## junction between PbSnO3 and SrSn0.25Hf0.75O3 on a (001) Ba0.5Pb0.5SnO3 substrate
a dielectric-dependent hybrid + spin-orbit coupling results
hole barrier from the first layer into the second: 1.04 eV
calculated first layer's gap: 3.04 eV
calculated second layer's gap: 6.57 eV

## β-Al0.25In0.25Ga1.5O3/β-AlGaO3 on β-Ga2O3(−201)
a dielectric-dependent hybrid + spin-orbit coupling results
remark: this method failed a lab check: barrier for holes
hole barrier from the first layer into the second: 0.303 eV

## junction between β-Ga1.25Al0.75O3 and β-Ga2O3 on a (−201) β-Ga2O3 substrate
a dielectric-dependent hybrid + spin-orbit coupling results
remark: this method failed a lab check: barrier for holes
hole barrier from the first layer into the second: -0.0873 eV

## junction between CaSnO3 and SrHfO3 on a (001) NdScO3 substrate
a dielectric-dependent hybrid + spin-orbit coupling results
hole barrier from the first layer into the second: -0.267 eV
calculated first layer's gap: 4.693 eV
calculated second layer's gap: 6.321 eV

## junction between Na0.5K0.5TaO3 and CaTi0.25Hf0.75O3 on a (001) CaTi0.25Hf0.75O3 substrate
a dielectric-dependent hybrid + spin-orbit coupling results
hole barrier from the first layer into the second: 0.119 eV
calculated first layer's gap: 3.934 eV
calculated second layer's gap: 5.063 eV

## junction between Al0.4375In0.5625As and Al0.375Ga0.625As0.25Sb0.75 on a (001) InP0.75Sb0.25 substrate
HSE06 + spin-orbit coupling results
hole barrier from the first layer into the second: -0.516 eV
calculated first layer's gap: 1.02 eV

## junction between KNbO3 and CaTi0.5Hf0.5O3 on a (001) NdScO3 substrate
a dielectric-dependent hybrid + spin-orbit coupling results
hole barrier from the first layer into the second: 0.309 eV
calculated first layer's gap: 2.856 eV
calculated second layer's gap: 4.736 eV

## junction between Ga0.8125Al0.1875N and Ga0.25Al0.75N on a (0001) AlN substrate
HSE06 + spin-orbit coupling results
remark: this method failed a lab check: barrier for holes
hole barrier from the first layer into the second: 0.616 eV